Calculated properties

At the r2SCAN+rVV10 level, BiCuS2 (001) with a BaPd (010) overlayer shows a shortest nearest-neighbour distance across the interface of 2.36 Å and an interface dipole potential of -2.86 eV.
At the r2SCAN+rVV10 level, cubic zirconia (111) with a bismuth phosphate (10-10) overlayer shows a shortest nearest-neighbour distance across the interface of 2.04 Å.